* Au2 La1 Pd1 Zn2 (Cmmm): r2SCAN average atomic basin volume of lanthanum from Bader analysis 22.0 Å^3, average atomic basin volume of palladium from Bader analysis 20.9 Å^3, average atomic basin volume of gold from Bader analysis 21.4 Å^3, average atomic basin volume of zinc from Bader analysis 14.7 Å^3
* Mo2 Na2 O7 (Cmce): r2SCAN average atomic basin volume of sodium from Bader analysis 8.7 Å^3, average atomic basin volume of molybdenum from Bader analysis 10.2 Å^3, average atomic basin volume of oxygen from Bader analysis 16.9 Å^3
* La2RuSn4 (Amm2): r2SCAN average atomic basin volume of lanthanum from Bader analysis 24.3 Å^3, average atomic basin volume of ruthenium from Bader analysis 22.9 Å^3, average atomic basin volume of tin from Bader analysis 29.5 Å^3
* C₆H₄BrHgNO₂ (C2/c): r2SCAN+rVV10 average atomic basin volume of nitrogen from Bader analysis 12.7 Å^3, average atomic basin volume of hydrogen from Bader analysis 5.8 Å^3, average atomic basin volume of mercury from Bader analysis 22.8 Å^3, average atomic basin volume of carbon from Bader analysis 9.0 Å^3, average atomic basin volume of oxygen from Bader analysis 16.7 Å^3, average atomic basin volume of bromine from Bader analysis 35.7 Å^3
* B1 Be3 Co4 (P4/mmm): r2SCAN average atomic basin volume of cobalt from Bader analysis 13.3 Å^3, average atomic basin volume of beryllium from Bader analysis 1.8 Å^3, average atomic basin volume of boron from Bader analysis 6.9 Å^3
* F5 O3 V4 (Cm): r2SCAN+U average atomic basin volume of vanadium from Bader analysis 8.6 Å^3, average atomic basin volume of oxygen from Bader analysis 13.4 Å^3, average atomic basin volume of fluorine from Bader analysis 12.2 Å^3
* Ba1 Pt1 Sn3 (I4mm): r2SCAN average atomic basin volume of barium from Bader analysis 27.3 Å^3, average atomic basin volume of platinum from Bader analysis 28.1 Å^3, average atomic basin volume of tin from Bader analysis 26.8 Å^3
* Ag2 Br8 Ru1 Tl1 (P2/m): r2SCAN+rVV10 average atomic basin volume of thallium from Bader analysis 21.0 Å^3, average atomic basin volume of silver from Bader analysis 19.6 Å^3, average atomic basin volume of ruthenium from Bader analysis 14.6 Å^3, average atomic basin volume of bromine from Bader analysis 31.7 Å^3
* C3 Ge3 Sc2 Ti4 (C2/c): r2SCAN average atomic basin volume of scandium from Bader analysis 10.2 Å^3, average atomic basin volume of titanium from Bader analysis 9.4 Å^3, average atomic basin volume of germanium from Bader analysis 23.3 Å^3, average atomic basin volume of carbon from Bader analysis 14.3 Å^3
* Li1 Mg2 S4 Y1 (P2/m): r2SCAN average atomic basin volume of lithium from Bader analysis 3.8 Å^3, average atomic basin volume of yttrium from Bader analysis 13.9 Å^3, average atomic basin volume of magnesium from Bader analysis 5.7 Å^3, average atomic basin volume of sulfur from Bader analysis 30.5 Å^3
* N4 Na2 P1 V1 (I4̄): r2SCAN average atomic basin volume of sodium from Bader analysis 8.9 Å^3, average atomic basin volume of vanadium from Bader analysis 8.0 Å^3, average atomic basin volume of phosphorus from Bader analysis 3.6 Å^3, average atomic basin volume of nitrogen from Bader analysis 17.4 Å^3
* Cr1 Cs1 P2 S4 Se3 (C2): r2SCAN+rVV10 average atomic basin volume of cesium from Bader analysis 37.6 Å^3, average atomic basin volume of chromium from Bader analysis 10.2 Å^3, average atomic basin volume of phosphorus from Bader analysis 12.3 Å^3, average atomic basin volume of selenium from Bader analysis 31.8 Å^3, average atomic basin volume of sulfur from Bader analysis 30.1 Å^3
* Au3 In1 (Pmmn): r2SCAN average atomic basin volume of gold from Bader analysis 19.4 Å^3, average atomic basin volume of indium from Bader analysis 15.3 Å^3
* Br2 Hg3 Sb2 (P1̄): r2SCAN+rVV10 average atomic basin volume of mercury from Bader analysis 30.5 Å^3, average atomic basin volume of antimony from Bader analysis 31.9 Å^3, average atomic basin volume of bromine from Bader analysis 37.2 Å^3
* Ag2 F8 Sr1 (I4̄): r2SCAN average atomic basin volume of silver from Bader analysis 14.6 Å^3, average atomic basin volume of strontium from Bader analysis 16.6 Å^3, average atomic basin volume of fluorine from Bader analysis 14.0 Å^3
* Br5 Ca1 In2 Tl1 (Cmc2₁): r2SCAN+rVV10 average atomic basin volume of thallium from Bader analysis 34.7 Å^3, average atomic basin volume of calcium from Bader analysis 13.7 Å^3, average atomic basin volume of indium from Bader analysis 31.7 Å^3, average atomic basin volume of bromine from Bader analysis 40.0 Å^3